DFT results

[r²SCAN] Ni2Ga3 (P-3m1, trigonal): intraband plasma frequency Ω_p = 5.5 eV, v_F,rms = 0.77 ×10⁶ m/s, Fermi-level density of states g(E_F) summed over spin = 0.27 per eV per atom, electron-phonon coupling parameter λ_ep = 0.18, electron–phonon transport coupling constant λ_tr = 0.19, phonon energy at which the cumulative transport electron-phonon coupling reaches half its total = 20 meV
[r²SCAN] LaNiSi2 (Cmcm): intraband plasma frequency Ω_p = 4.3 eV, v_F,rms = 0.54 ×10⁶ m/s, Fermi-level density of states g(E_F) summed over spin = 0.43 per eV per atom, electron-phonon coupling parameter λ_ep = 0.41, electron–phonon transport coupling constant λ_tr = 0.41, phonon energy at which the cumulative transport electron-phonon coupling reaches half its total = 24 meV